Computed values

1. Li4OCl2 (I4/mmm): DFT (LDA) cell volume 172.4 Å³, number of atoms in the cell 14, volume per atom 12.31 Å³
2. ordered GaTe0.5Se0.5 (P3m1): PET-OMat-S+D3(BJ) (machine-learned potential) cell volume 216.5 Å³, number of atoms in the cell 8
3. CuBiO2 (C2/m): DFT-HSE06 cell volume 283.3 Å³, number of formula units Z 4
4. CaSb2 (P21/m): r2SCAN+rVV10 cell volume 170.8 Å³, number of formula units Z 2